Simulation summary

Crystal; Symmetry; System; Method; Remark; Result; measured
SrCuSF; P4/nmm; -; r2SCAN+rVV10; -; formation energy -2.34 eV per atom; -
Ga₄In₄Tl₂Te₁₉; P4̄; temperature: 600, carriers: electrons, doping: 19; r2SCAN; -; longitudinal (P-wave) modulus fed into AMSET 38 GPa; -
P-6m2 TaN(11-20) on Cmcm Ca3VN3(010); -; -; r2SCAN+rVV10 with HSE06 band edges; this method failed a lab check: a barrier's change between two metals on one substrate; "Schottky barrier height for electrons 0.394 eV; Schottky barrier height for holes 1.51 eV"; -
Na2AgPmBr6; R3; -; r2SCAN+rVV10; -; effective mass of electrons 0.99 m₀; -
MoK₃S₃; C2/m; -; r2SCAN+rVV10; -; average volume per atom 27.9 Å3/atom; -
Co₂Zr₂HfSc₂; P1; -; HSE12; doubtful: it includes the strain energy of another functional's geometry; energy relative to the composition-weighted average of Sc₂Zr₃Co₂ and Sc₂Hf₃Co₂ in their C2/m forms 0.773 meV atom⁻¹; -
amorphous Sb47Se29Te24; -; -; r2SCAN+rVV10; "a learned potential made the glass; this method failed its lab check; its conductivities tend to be low"; κAF(600 K) 0.165 W m⁻¹ K⁻¹; -
AlNaB₄; P6/mmm; -; r2SCAN; -; "shear elastic modulus 97 GPa; Young modulus 235 GPa"; -
Zn₃MoHf₄; P4/mmm; -; r2SCAN; -; "small-sphere absorption in water over the 400–700 nm range 12 μm²/μm³; small-sphere absorption in water over the 700–1350 nm range 5.4 μm²/μm³"; -
V2CoIrSi2; P-4m2; -2% uniaxial strain along [110]; HSE06; -; computed electronic band gap 1.07 eV; -
In₂MnCuSe₄; I4̄2m; -; r2SCAN+rVV10; -; "electric field gradient Vzz at Cu 0.16 ×10²¹ V/m²; (Vxx − Vyy)/Vzz at the Cu site 0.00; modulus of the copper nuclear quadrupole coupling e²Qq/h 0.835 MHz; highest ν_NQR(Cu) 0.417 MHz; electric field gradient Vzz at Mn 2.39 ×10²¹ V/m²; (Vxx − Vyy)/Vzz at the Mn site 0.00"; -
CaFePoO6; P-31c; -; r2SCAN+U shifted to the HSE06 gap; -; "computed optical absorption onset relative to Eg 0.13 eV; linear absorption coefficient (direct transitions, 589 nm) 4.7 per μm; theoretical maximum power conversion efficiency of a 0.5 μm thick solar cell from direct absorption 16.6 %"; -
stillwellite-type BaBAsO₅; -; -; r2SCAN; -; spontaneous polarization Ps 0.0 μC/cm2; -
bct In(110) on top of tetragonal LuVO₄(110); -; -; r2SCAN+rVV10; -; "shortest interatomic distance across the interface 2.38 Å; dipole-induced potential shift at the interface -0.74 eV"; -
AlCo₂Ta₂Sb; I4̄2d; -; r2SCAN; -; highest longitudinal-optic (LO) polar mode frequency 359 cm^-1; -
NbRb₃S₄; Pnma; -; r2SCAN+rVV10; -; "pressure coefficient of the band gap dE_g/dP -11.9 meV/GPa; computed derivative of the band gap with respect to ln V 0.24 eV; computed dE_g^dir/d ln V 0.24 eV; bulk modulus (K) 19.8 GPa"; -
B2 IrAl; Pm-3m; on the r2SCAN structure; RPA; -; energy required to separate the solid into free neutral atoms 6.22 eV per atom; -
MoRbCsSeS₂; C2/m; -; HSE06; -; computed direct gap Eg^dir 1.32 eV; -
Ag2HgGeTe2S2; C2; -; r2SCAN+rVV10; -; "E_above_hull 47 meV atom⁻¹; cohesive energy 2.96 eV per atom; theoretical density 6.34 g/cm3; heat of formation with spin-orbit effects included -0.173 eV per atom"; -
Ag₂Pt₃Fe₄; C2/m; -; PBEsol+DMFT; -; "largest paramagnetic-state d-shell local moment at long times 2.693 μ_B; largest equal-time local magnetic moment of any d shell 2.859 μ_B"; -
MgCO3; P321; at 300 K; r2SCAN; -; "lattice contribution to the thermal conductivity parallel to a 10 W m⁻¹ K⁻¹; LTC along the b-axis 10 W m⁻¹ K⁻¹; κL along c 8.2 W m⁻¹ K⁻¹"; MgCO3 (magnesite, R-3c): thermal conductivity = 5.83 W/(m K) (polycrystal, 298 K, average over crystal orientations), thermal conductivity = 5.83 W/(m K)
Tm₃S₄; C2/m; -; r2SCAN+rVV10; -; "shear elastic modulus 46 GPa; Young modulus 113 GPa"; -
Cs6GaSb3; P21/m; -; r2SCAN+rVV10; -; "Pugh's ratio B/G 1.64; longitudinal sound velocity 2.40 km/s; transverse acoustic velocity 1.39 km/s; mean acoustic wave velocity 1.54 km/s; Debye characteristic temperature 131 K; minimum lattice thermal conductivity 0.23 W m⁻¹ K⁻¹"; -
RuV₂TiN₄; P3̄m1; -; LDA; -; electronic DOS in a window of about ±0.2 eV centered on the Fermi energy 0.470 states/eV per atom; -